First-principles data

Task: estimate the r2SCAN+rVV10 result for SbAsSe4 (P21/c).
Answer: theoretical density 5.36 g/cm³, energy above the convex hull of competing phases 11 meV/atom and cohesive energy (E_coh) 2.94 eV per atom

Task: estimate the r2SCAN+rVV10 result for a-Ge33S19Sb24Se24 (remark: a learned potential made the glass).
Answer: density (d) 4.719 g/cm³, elastic modulus 31.137 GPa, mean coordination number ⟨r⟩ 2.943, average distance between bonded atoms 2.523 Å and E_form -0.098 eV per atom

Q: What does DFT (r2SCAN) give for As3Ba6O16Sb (#160)?
A: The theoretical density is 5.61 g/cm³, the energy above the convex hull of competing phases is 22 meV/atom and the cohesive energy (E_coh) is 5.12 eV per atom.

Task: estimate the DFT-PBEsol result for Ag2CuNi (#35) (superlattice period 2 + 2).
Answer: theoretical density 10.21 g/cm³, mean nearest-neighbour (NN) spacing 2.540 Å, cell length a 5.613 Å, cell parameter along the b axis 14.27 Å, lattice parameter c 5.487 Å and mean bond length at the Cu site for 11-fold coordination 2.611 Å

Task: estimate the DFT (r2SCAN) result for Ga2O6TiZn (#12).
Answer: theoretical density 5.55 g/cm³, energy above the convex hull of competing phases 69 meV/atom and cohesive energy (E_coh) 5.23 eV per atom

Task: estimate the r2SCAN+rVV10 result for amorphous P2O5-doped SiO2 (14.9 mol% P2O5) (remark: a learned potential made the glass; the cells have voids).
Answer: mass per unit volume 2.30 g/cm³

Task: estimate the r2SCAN+rVV10 result for CGe (#194).
Answer: theoretical density 4.363 g/cm³, mean nearest-neighbour (NN) spacing 1.856 Å, cell length a 3.215 Å, lattice parameter c 7.198 Å and average nearest-neighbor distance at the 3-coordinate Ge site 1.856 Å

Q: What does DFT (r2SCAN) give for TaNiPd4Au4 (Amm2)?
A: The theoretical density is 15.38 g/cm³, the energy above the convex hull of competing phases is 29 meV/atom and the N(E_F) is 0.38 per eV per atom.

Q: What does a learned potential give for a-La0.54Si0.46OxNy (N/(N+O) = 0.08)?
A: The mass per unit volume is 4.813 g/cm³, the number density n is 67.554 atoms/nm³ and the coordination number averaged over all cations is 5.795.

Task: estimate the DFT (r2SCAN) result for AlNOZn (#29).
Answer: theoretical density 4.61 g/cm³, energy above the convex hull of competing phases 9 meV/atom and cohesive energy (E_coh) 4.86 eV per atom

Q: What does DFT (r2SCAN) give for Mg2RuSi2 (C2/m)?
A: The theoretical density is 4.07 g/cm³, the energy above the convex hull of competing phases is 30 meV/atom, the cohesive energy (E_coh) is 4.18 eV per atom and the N(E_F) is 0.36 per eV per atom.

Task: estimate the DFT (r2SCAN) result for AlFe6Ge (#123).
Answer: theoretical density 7.45 g/cm³, energy above the convex hull of competing phases 32 meV/atom, cohesive energy (E_coh) 4.53 eV per atom and N(E_F) 0.55 per eV per atom

Q: What does r2SCAN+rVV10 give for amorphous Sb13P11Te76 (remark: a learned potential made the glass)?
A: The density (d) is 5.600 g/cm³, the elastic modulus is 20.917 GPa, the mean coordination number ⟨r⟩ is 2.493, the average distance between bonded atoms is 2.790 Å and the E_form is 0.093 eV per atom.

Q: What does DFT (r2SCAN) give for Nb15O64Sr24V (#160)?
A: The theoretical density is 4.69 g/cm³, the energy above the convex hull of competing phases is 60 meV/atom and the cohesive energy (E_coh) is 6.27 eV per atom.

Task: estimate the DFT-PBEsol result for L10 CoNi (Cmmm symmetry prior to relaxation).
Answer: theoretical density 9.411 g/cm³, mean nearest-neighbour (NN) spacing 2.425 Å, cell length a 2.425 Å, lattice parameter c 3.530 Å and shortest interatomic distance involving Ni 2.425 Å

Task: estimate the DFT (r2SCAN) result for Pr3HfAs2F7 (P-3).
Answer: theoretical density 7.06 g/cm³ and energy above the convex hull of competing phases 21 meV/atom

Q: What does DFT (r2SCAN) give for Sc6Bi5Te (C2/m)?
A: The theoretical density is 7.43 g/cm³, the energy above the convex hull of competing phases is 9 meV/atom, the cohesive energy (E_coh) is 4.08 eV per atom and the N(E_F) is 0.26 per eV per atom.

Task: estimate the DFT (r2SCAN) result for LaWO4 (Cmcm) (no spin).
Answer: theoretical density 7.75 g/cm³, cohesive energy (E_coh) 6.84 eV per atom and N(E_F) 0.222 per eV per atom

Task: estimate the DFT (r2SCAN) result for K2Cu5Te5 (Cmcm).
Answer: theoretical density 5.53 g/cm³, energy above the convex hull of competing phases -3 meV/atom, cohesive energy (E_coh) 3.15 eV per atom and N(E_F) 0.19 per eV per atom

Q: What does DFT (r2SCAN) give for MgIn2N2 (R-3m)?
A: The theoretical density is 6.43 g/cm³, the energy above the convex hull of competing phases is 12 meV/atom and the cohesive energy (E_coh) is 3.57 eV per atom.

Q: What does DFT (r2SCAN) give for Co5Ga4 (#139)?
A: The theoretical density is 9.07 g/cm³, the energy above the convex hull of competing phases is 23 meV/atom, the cohesive energy (E_coh) is 4.03 eV per atom and the N(E_F) is 0.47 per eV per atom.

Q: What does r2SCAN+rVV10 give for a-Al2O3-La2O3-Y2O3-TiO2 (28 mol% La2O3, 13.1 mol% TiO2 and 12.1 mol% Y2O3, balance Al2O3) (remark: a learned potential made the glass)?
A: The mass per unit volume is 4.61 g/cm³.

Q: What does r2SCAN+rVV10 give for K3SiTe3 (#12)?
A: The theoretical density is 3.43 g/cm³, the energy above the convex hull of competing phases is -83 meV/atom and the cohesive energy (E_coh) is 3.13 eV per atom.
Measurements on it find a density of 3.36 g/cm³ (monoclinic, directly measured).

Q: What does r2SCAN+rVV10 give for O5Y4 (#61)?
A: The theoretical density is 4.81 g/cm³, the energy above the convex hull of competing phases is 58 meV/atom and the cohesive energy (E_coh) is 7.09 eV per atom.